Simulation summary

ordered Cd0.2Hg0.2Zn0.6Te (Cm, No. 8) was studied in HSE06 hybrid DFT, where its unit cell volume equals 627.7 Å³, its number of atoms in the cell equals 20 and its volume per atom equals 31.39 Å³. Within HSEsol, NiAu (P4/nmm) (remark: doubtful: the cell isn't fully relaxed) is found to have a conventional cell volume of 56.56 Å³ and a number of formula units Z of 2. Within r2SCAN meta-GGA, TmAl2 (Fd-3m, No. 227) is found to have a cell volume V of 466.6 Å³ and a number of atoms in the cell of 24. rhombohedral BiAlO3 was studied in GGA-PBEsol, where its cell volume (hexagonal axes, Z = 6) equals 330.0 Å³. TiTaCo6 (P4/mmm, No. 123) was studied in GGA-PBE, where its unit-cell volume (8 atoms) equals 94.00 Å³. Within SCAN+rVV10, Cu2VTe3S (Cm, No. 8) is found to have a unit-cell volume (Z = 2) of 353.9 Å³. Within r2SCAN+rVV10, CaMg2As2 (P-3m1, No. 164) is found to have a cell volume of 115.3 Å³, a number of atoms in the cell of 5 and a volume per atom of 23.06 Å³. NaTlO2 (I41/amd, No. 141) was studied in r2SCAN+rVV10, where its cell volume equals 211.0 Å³ and its number of formula units Z equals 4. Y6C2NTe3 (C2/m, No. 12) was studied in PET-OMAD-S (machine-learned potential), where its cell volume (24 atoms) equals 507.0 Å³. BaCaAsH (P63mc, No. 186) was studied in HSE06 hybrid DFT, where its volume of the conventional unit cell equals 227.2 Å³, its number of formula units Z equals 2 and its volume per atom equals 28.40 Å³. gray As (R-3m) was studied in r2SCAN+D3(BJ), where its unit cell volume (hexagonal axes) equals 129.5 Å³ and its number of atoms in the cell equals 6. Within optB86b-vdW, ordered HfIn0.5Ga0.5 (P4/mmm, No. 123) is found to have a unit cell volume of 78.22 Å³, a number of atoms in the cell of 4 and a volume per atom of 19.55 Å³. KNaAl2Te4 (I422, No. 97) was studied in rev-vdW-DF2, where its unit cell volume equals 484.8 Å³ and its number of formula units Z equals 2. Within r2SCAN meta-GGA, PaRu3B (Pm-3m) is found to have a unit cell volume (Z = 1) of 72.70 Å³. TiO2 (P6422, No. 181) was studied in GGA-PBEsol, where its cell volume V equals 177.4 Å³ and its number of formula units Z equals 3. Within WC, HfLu (P-6m2, No. 187) is found to have a cell volume of 48.03 Å³, a number of formula units Z of 1 and a volume per atom of 24.01 Å³. Within GGA-PBEsol, MnCu (R-3m, No. 166) (remark: doubtful) is found to have a conventional cell volume (hexagonal axes) of 65.66 Å³ and a number of atoms in the cell of 6. Within r2SCAN meta-GGA, SrRh4Ga6 (P-6m2) is found to have a unit cell volume (Z = 1) of 183.0 Å³. Sr5Bi2OSe (P4/mmm, No. 123) was studied in GGA-PBEsol, where its unit cell volume equals 281.3 Å³, its number of atoms in the cell equals 9 and its volume per atom equals 31.26 Å³. Mg4Pt7Ga6 (Im-3m) was studied in r2SCAN meta-GGA, where its conventional cell volume (34 atoms) equals 548.8 Å³. BaBeS4 (P21/c, No. 14) was studied in GGA-PBE, where its cell volume V (12 atoms) equals 266.1 Å³. Mg5Ga4Al4 (I4/m, No. 87) was studied in r2SCAN meta-GGA, where its unit cell volume equals 486.2 Å³ and its number of atoms in the cell equals 26. ordered Cs0.5Rb0.5Li2P (Pmm2, No. 25) was studied in HSE06 hybrid DFT, where its unit cell volume equals 193.4 Å³ and its number of atoms in the cell equals 8. SrPb2Bi (P4/mmm, No. 123) was studied in r2SCAN meta-GGA, where its volume of the conventional unit cell (4 atoms) equals 127.3 Å³.